HgZnSSe (space group R3m) | r²SCAN (remark: without LO-TO splitting) | highest optical phonon frequency at Γ: 293 cm^-1
FrMgInF₆ (space group Imma) | r²SCAN | distance between the nearest magnesium and fluorine atoms: 1.93 Å | distance between the nearest indium and fluorine atoms: 2.06 Å | distance between the nearest francium and fluorine atoms: 3.17 Å